Computed values

r2SCAN run on B₂FeTi₂ [P4/mbm] finished: shear elastic modulus = 192 GPa, Young's modulus = 447 GPa, lateral contraction ratio ν = 0.17, density = 5.61 g/cm3, bulk modulus = 223 GPa, AU = 0.12
r2SCAN+U run on α-Gd₂Mo₃O₁₂ finished: shear elastic modulus = 33 GPa, Young's modulus = 86 GPa
r2SCAN+U+rVV10 run on C4H20Cl4CoN2O4 [P-1] finished: shear elastic modulus = 9.3 GPa, Young's modulus = 24.0 GPa, lateral contraction ratio ν = 0.29, density = 1.78 g/cm3, bulk modulus = 18.0 GPa, AU = 1.6
r2SCAN run on Ti5Sn [Cmmm] finished: shear elastic modulus = 59.1 GPa, Young's modulus = 151 GPa, lateral contraction ratio ν = 0.27, density = 5.52 g/cm3, bulk modulus = 112 GPa, AU = 1.9
r2SCAN run on LaO₄Sb [P2₁/c] finished: shear elastic modulus = 45.1 GPa, Young's modulus = 114 GPa, lateral contraction ratio ν = 0.27, density = 6.06 g/cm3, bulk modulus = 67.1 GPa, AU = 1.4
r2SCAN+rVV10 run on As₃BaSi [P1] finished: shear elastic modulus = 15.4 GPa, Young's modulus = 39.7 GPa, lateral contraction ratio ν = 0.29, density = 4.72 g/cm3, bulk modulus = 30.6 GPa, AU = 1.5
r2SCAN run on La2NbPt3Si4 [P-4m2] finished: shear elastic modulus = 60.5 GPa, Young's modulus = 159 GPa, lateral contraction ratio ν = 0.32, density = 9.43 g/cm3, bulk modulus = 145 GPa
r2SCAN run on BaCuAu [P-6m2] finished: shear elastic modulus = 20.8 GPa, Young's modulus = 54.9 GPa, lateral contraction ratio ν = 0.32, density = 8.32 g/cm3, bulk modulus = 48.7 GPa, AU = 0.17
r2SCAN+rVV10 run on AsCaMgSbSr [Cmc2₁] finished: shear elastic modulus = 25.6 GPa, Young's modulus = 64.0 GPa, lateral contraction ratio ν = 0.25, density = 3.93 g/cm3, bulk modulus = 42.2 GPa, AU = 0.31
r2SCAN+rVV10 run on ClInS₄Sb₂ [C2/m] finished: shear elastic modulus = 18.6 GPa, Young's modulus = 47.5 GPa, lateral contraction ratio ν = 0.27, density = 4.45 g/cm3, bulk modulus = 32.4 GPa, AU = 2.7
r2SCAN run on Ir₅Pt₄ [I4/mmm] finished: shear elastic modulus = 139 GPa, Young's modulus = 364 GPa
r2SCAN run on B₄CrV [Immm] finished: shear elastic modulus = 210 GPa, Young's modulus = 485 GPa, lateral contraction ratio ν = 0.15, density = 5.14 g/cm3, bulk modulus = 223 GPa, AU = 0.45
r2SCAN run on In₄IrSr [Pmma] finished: shear elastic modulus = 39.0 GPa, Young's modulus = 97.8 GPa, lateral contraction ratio ν = 0.25, density = 8.44 g/cm3, bulk modulus = 65.6 GPa, AU = 0.24
r2SCAN+U run on CaCoF₆Zn [P3̄1c] finished: shear elastic modulus = 31.3 GPa, Young's modulus = 83.6 GPa, lateral contraction ratio ν = 0.33, density = 3.95 g/cm3, bulk modulus = 81.2 GPa, AU = 0.99
r2SCAN run on In₄La₃Rh₂ [P6̄] finished: shear elastic modulus = 27.5 GPa, Young's modulus = 73.7 GPa, lateral contraction ratio ν = 0.34, density = 8.01 g/cm3, bulk modulus = 76.3 GPa, AU = 0.90
r2SCAN run on PdRuSb₂Ti₂ [I4̄2d] finished: shear elastic modulus = 56.5 GPa, Young's modulus = 150 GPa, lateral contraction ratio ν = 0.33, density = 7.84 g/cm3, bulk modulus = 145 GPa, AU = 0.06
r2SCAN+rVV10 run on Cl₄PdTl₂ [P4/mmm] finished: shear elastic modulus = 9.3 GPa, Young's modulus = 24.1 GPa, lateral contraction ratio ν = 0.29, density = 5.26 g/cm3, bulk modulus = 19.5 GPa, AU = 0.39
r2SCAN run on Ca2TiO4 [I4/mmm] finished: shear elastic modulus = 91 GPa, Young's modulus = 228 GPa
r2SCAN run on HfZr2FeRh2Al3 [Amm2] finished: shear elastic modulus = 56.0 GPa, Young's modulus = 149 GPa, lateral contraction ratio ν = 0.33, density = 7.76 g/cm3, bulk modulus = 145 GPa, AU = 1.3
r2SCAN run on Ti₃V [Cmcm] finished: shear elastic modulus = 39 GPa, Young's modulus = 104 GPa
r2SCAN+rVV10 run on YWB4 [Pbam] finished: shear elastic modulus = 209 GPa, Young's modulus = 482 GPa
r2SCAN+rVV10 run on B₃H₁₁LiN [Cc] finished: shear elastic modulus = 4.2 GPa, Young's modulus = 11.1 GPa, lateral contraction ratio ν = 0.32, density = 0.80 g/cm3, bulk modulus = 10.1 GPa, AU = 0.98
r2SCAN run on YTiNi [P4/nmm] finished: shear elastic modulus = 34.6 GPa, Young's modulus = 92.4 GPa, lateral contraction ratio ν = 0.34, density = 5.59 g/cm3, bulk modulus = 93.6 GPa, AU = 0.03
r2SCAN+rVV10 run on AuCaScTe₃ [P2₁/m] finished: shear elastic modulus = 21.8 GPa, Young's modulus = 56.3 GPa, lateral contraction ratio ν = 0.29, density = 6.74 g/cm3, bulk modulus = 45.2 GPa, AU = 0.52
r2SCAN run on BiLaO₃ [R3c] finished: shear elastic modulus = 18 GPa, Young's modulus = 48 GPa
r2SCAN run on AlAsO4 [Cmmm] finished: shear elastic modulus = 160 GPa, Young's modulus = 391 GPa, lateral contraction ratio ν = 0.22, density = 5.13 g/cm3, bulk modulus = 226 GPa, AU = 1.0; vs expt.: AlAsO4 (P3121): density = 3.25 g/cm³; AlAsO4 (trigonal, P3121): bulk modulus = 36 GPa
r2SCAN run on DyNiSn [Pnma] finished: shear elastic modulus = 46.5 GPa, Young's modulus = 121 GPa, lateral contraction ratio ν = 0.30, density = 9.37 g/cm3, bulk modulus = 97.9 GPa, AU = 0.43
r2SCAN run on MnN₃Y₂ [Immm] finished: shear elastic modulus = 117 GPa, Young's modulus = 286 GPa, lateral contraction ratio ν = 0.23, density = 5.92 g/cm3, bulk modulus = 170 GPa, AU = 0.54
r2SCAN run on InMg₂Pt [P6₃/mmc] finished: shear elastic modulus = 34.5 GPa, Young's modulus = 91.8 GPa, lateral contraction ratio ν = 0.33, density = 7.60 g/cm3, bulk modulus = 87.4 GPa, AU = 0.54
r2SCAN run on Co₁₃Cu₅Y₆ [R3̄m] finished: shear elastic modulus = 33 GPa, Young's modulus = 90 GPa
r2SCAN run on Ti5GeSb2 [I4/mcm] finished: shear elastic modulus = 70.5 GPa, Young's modulus = 179 GPa, lateral contraction ratio ν = 0.27, density = 6.57 g/cm3, bulk modulus = 129 GPa, AU = 0.22
r2SCAN run on AgCu₂O₄ [C2/m] finished: shear elastic modulus = 27 GPa, Young's modulus = 76 GPa